First-principles data

We ran HSE06 on a S dopant on a F site (S_F) in Ba2WO3F4 in #9 (at (0.46, 0.17, 0.19), Wyckoff 4a) (remark: further charges may be stable) and found that its transition level ε(+/3+) measured from the VBM is 2.44 eV, its transition level ε(+/3+) measured down from the CBM is 2.85 eV, its transition level ε(-/+) measured from the VBM is 3.26 eV and its transition level ε(-/+) measured down from the CBM is 2.03 eV.